At the r2SCAN+D3(BJ)-ATM level, LuGaNb2O8 (space group #8) (remark: doubtful: it includes the strain energy of another functional's geometry) shows a formation energy referenced to the C2/m phases of GaNbO4 and LuNbO4 of 42.01 meV per atom.